DFT results

Task: estimate the DFT-HSE06 result for RhPtAg [No. 10] (1/1 SL).
Answer: bulk modulus B 181 GPa

Q: What does SevenNet-0 (machine-learned potential) give for Ti6Sb2O [No. 12]?
A: The bulk modulus B is 130 GPa.

Task: estimate the PET-OMAD-S+D3(BJ) (machine-learned potential) result for Cd6S2SeTe3 [No. 8].
Answer: bulk modulus B 52 GPa

Task: estimate the MEAM (force field) result for Mn4Fe3Ni [No. 115].
Answer: bulk modulus B 152 GPa

Task: estimate the DFT-r2SCAN result for Pd5GaBi [No. 123].
Answer: bulk modulus B 140 GPa

Q: What does DFT-r2SCAN give for Ti3Co4Cu [No. 166]?
A: The bulk modulus B is 167 GPa.

Task: estimate the r2SCAN+rVV10 result for Tl3Mg2UTe6 [No. 12].
Answer: bulk modulus B 36 GPa

Task: estimate the r2SCAN+rVV10 result for BaAg2S2 [No. 141].
Answer: bulk modulus B 42 GPa